Calculated properties

P-type conduction in K₂PdS₂ (Immm, #71) was studied in r²SCAN + SOC (remark: The undoped crystal's own electrons and holes change the coefficient by 10 μV/K or more up to 10¹⁸ per cm³ at 900 K, and the second set's often at heavier doping and lower temperature too. Those values hang on the gap, and on giving electrons and holes the same relaxation time. r2SCAN usually makes a gap too narrow. HSE06 gives these bands a gap of 2.24 eV), where its absolute Seebeck coefficient S(T = 300 K) at doping level N = 1e+18 cm⁻³ equals 734 uV/K, its absolute Seebeck coefficient S(T = 300 K) at doping level N = 1e+19 cm⁻³ equals 536 uV/K, its absolute Seebeck coefficient S(T = 300 K) at doping level N = 1e+20 cm⁻³ equals 338 uV/K and its absolute Seebeck coefficient S(T = 300 K) at doping level N = 1e+21 cm⁻³ equals 146 uV/K.